We ran r2SCAN meta-GGA on Si: silicon with 1 C, 2 N and 1 H added, and 1 Si removed, in charge state +1, structure 3fce0d and found that its total energy change from the initial state is -2.99 eV.